CsVN2 (space group Fd-3m) by derived from VASP (r2SCAN) and from the RPA on formation and cohesion (on r2SCAN's orbitals) => random-phase approximation energy of formation relative to the DFT value 0.24 eV atom⁻¹